First-principles data

DFT-PBE predicts that B2 MgAg (space group Pm-3m) has a unit cell volume of 37.05 Å³ and a number of formula units Z of 1.
HSEsol gives C5 Si4 Ti1 (space group I-4) a unit cell volume of 213.8 Å³, a number of formula units Z of 2 and a volume per atom of 10.69 Å³.
CHGNet 0.3.0 (machine-learned potential) predicts that W (space group Im-3m) has a unit cell volume (2 atoms) of 32.32 Å³.
PET-OMat-S (machine-learned potential) gives the beryllium zinc mercury sulfide BeZn3Hg3S7 (space group R3m) a unit cell volume (hexagonal axes, Z = 3) of 925.8 Å³.
DFT-PBE gives O2 Si1 (space group P6_422) a unit cell volume of 126.2 Å³ and a number of formula units Z of 3.
SevenNet-l3i5 (machine-learned potential) predicts that intermetallic Ag8Ga (space group I4/mmm) has a unit cell volume of 321.7 Å³ and a number of atoms in the cell of 18.
DFT-r2SCAN gives the potassium calcium iridium oxide K3Ca2IrO6 (space group C2/m) a unit cell volume of 352.6 Å³, a number of formula units Z of 2 and a volume per atom of 14.69 Å³.
DFT-HSE06 gives intermetallic ScZnIn (space group F-43m) a unit cell volume (Z = 4) of 258.7 Å³.
vdW-DF-C09 gives WC-type MoC a unit cell volume of 20.52 Å³ and a number of atoms in the cell of 2.
DFT-PBE predicts that GeSiN2 (space group I-42d) has a unit cell volume of 197.5 Å³ and a number of formula units Z of 4.
TM predicts that intermetallic Os4Pt5 (space group I4/mmm) has a unit cell volume (Z = 2) of 261.8 Å³.
BLYP gives the thallium cadmium iodide Tl4CdI6 (space group P4/mnc) (remark: it relaxed far from the starting structure) a unit cell volume of 1081 Å³ and a number of atoms in the cell of 22.